Simulation summary

IrBiSe [P213] (+0.8% uniaxial strain along [111]) was studied in DFT-r2SCAN, where its average volume per atom equals 21.4 Å³/atom. Within N12, Rh5W3 [Amm2] is found to have an average volume per atom of 14.3 Å³/atom. Cr3HfC2N2 [C2/m] was studied in DFT-PBEsol, where its average volume per atom equals 9.1 Å³/atom. Within DFT-r2SCAN, ZrAl2Sr3O8 [P-3m1] is found to have an average volume per atom of 13.9 Å³/atom. Within DFT-r2SCAN, Ru2ZrY [Fm-3m] is found to have an average volume per atom of 18.3 Å³/atom. Hg5Mg2Te7 [R-3m] was studied in SevenNet-l3i5 (machine-learned potential), where its average volume per atom equals 28.7 Å³/atom. Within HSEsol, AgLiTe [F-43m] is found to have an average volume per atom of 23.1 Å³/atom. Within DFT-r2SCAN, Ru2GeP [P21/m] is found to have an average volume per atom of 14.0 Å³/atom.